Simulation summary

Task: estimate the r²SCAN result for RbLi2PbF5 (P4/mmm).
Answer: electrons per atom (filled shells, Rb 4p) 5.9, band centre from the valence band top (filled shells, Rb 4p) -8.07 eV, electrons per atom (filled shells, Pb 6s) 1.9, band centre from the valence band top (filled shells, Pb 6s) -4.40 eV, electrons per atom (filled shells, Pb 6p) 0.7 and band centre from the valence band top (filled shells, Pb 6p) -3.34 eV